## cubic Laves phase YbIr<sub>2</sub>
r²SCAN results
density: 17.57 g/cm3
formation energy with respect to competing phases: -180 meV per atom
cohesion energy: 6.15 eV atom⁻¹

## Ta<sub>3</sub>Te<sub>2</sub> in I4/mmm
r²SCAN+rVV10 results
density: 11.86 g/cm3
formation energy with respect to competing phases: 7 meV per atom
cohesion energy: 6.29 eV atom⁻¹
density of states at the Fermi level: 0.45 per eV per atom

## PbGd2Se4 in I-42d
r²SCAN results
density: 7.82 g/cm3
formation energy with respect to competing phases: 55 meV per atom
cohesion energy: 4.67 eV atom⁻¹

## La2SBr2 in R-3m
r²SCAN+rVV10 results
density: 5.16 g/cm3
formation energy with respect to competing phases: -18 meV per atom
cohesion energy: 5.16 eV atom⁻¹
density of states at the Fermi level: 0.34 per eV per atom

## CoPO<sub>4</sub> in P3<sub>1</sub>21
r²SCAN+U results
density: 3.15 g/cm3
formation energy with respect to competing phases: 63 meV per atom

## NaNO<sub>3</sub> in Cc
r²SCAN results
density: 2.33 g/cm3
cohesion energy: 3.85 eV atom⁻¹
measured: NaNO3 (R-3c): density 2.26 g/cm³ (293 to 298 K), cohesive energy 1795.4 kJ/mol (enthalpy of atomisation at 298 K)

## Rh<sub>3</sub>In<sub>2</sub>S<sub>2</sub> in R-3m
r²SCAN results
density: 8.03 g/cm3
formation energy with respect to competing phases: -42 meV per atom
cohesion energy: 4.48 eV atom⁻¹
density of states at the Fermi level: 0.46 per eV per atom

## Li<sub>2</sub>NiN in P6/mmm
r²SCAN+rVV10 results
density: 3.40 g/cm3
formation energy with respect to competing phases: 15 meV per atom
cohesion energy: 3.62 eV atom⁻¹
density of states at the Fermi level: 0.31 per eV per atom

## LiPt2Zn in P4/mmm
r²SCAN results
density: 14.43 g/cm3
formation energy with respect to competing phases: 34 meV per atom
cohesion energy: 4.21 eV atom⁻¹
density of states at the Fermi level: 0.27 per eV per atom

## CoTa<sub>6</sub>C<sub>3</sub>S<sub>6</sub> in C2/m
r²SCAN results
density: 9.50 g/cm3
cohesion energy: 6.80 eV atom⁻¹
density of states at the Fermi level: 0.26 per eV per atom

## ordered Ba<sub>0.5</sub>Sr<sub>0.5</sub>TiO<sub>3</sub> in R3m
r²SCAN results
density: 5.54 g/cm3
formation energy with respect to competing phases: 9 meV per atom
cohesion energy: 6.45 eV atom⁻¹

## Zr<sub>3</sub>O in Pmma
r²SCAN results
density: 6.76 g/cm3
formation energy with respect to competing phases: -14 meV per atom
cohesion energy: 6.50 eV atom⁻¹
density of states at the Fermi level: 0.27 per eV per atom

## ordered Mg<sub>1.5</sub>Zn<sub>1.5</sub>As<sub>2</sub> in P3m1
r²SCAN+rVV10 results
density: 4.89 g/cm3
formation energy with respect to competing phases: 5 meV per atom
cohesion energy: 2.78 eV atom⁻¹

## RbMnReCl<sub>7</sub> in P3m1
r²SCAN+U results
density: 3.52 g/cm3
formation energy with respect to competing phases: 96 meV per atom

## KBi2 in Fd-3m
r²SCAN+rVV10 results
density: 7.18 g/cm3
formation energy with respect to competing phases: -41 meV per atom
cohesion energy: 2.36 eV atom⁻¹
density of states at the Fermi level: 0.38 per eV per atom

## LiMnSb in P-3m1
r²SCAN results
density: 4.81 g/cm3
cohesion energy: 2.86 eV atom⁻¹